| Formula | Space group | System | Functional | Remark | Result |
|---|---|---|---|---|---|
| Hf6PtSb2 | P-62m | - | r2SCAN | - | electron occupation of the 5p subshell per antimony atom 3.6; mean energy of the filled antimony 5p states measured from the Fermi level -4.03 eV |
| Ca6O8Pu | Fm-3m, no. 225 | - | HSE06 | - | calculated Eg (direct) 3.70 eV |
| ordered Hf0.5Zr0.5O2 | Pc, no. 7 | aluminum-yttrium pair (Al_Hf–Y_Hf), compositionally ordered alloy | HSE06 | the host may rearrange around Al_Hf–Y_Hf(0); shallow levels aren't counted | highest thermodynamically stable charge state 0 e |
| TiNi6Al6 | Immm | - | r2SCAN | - | calculated bandgap 0.00 eV |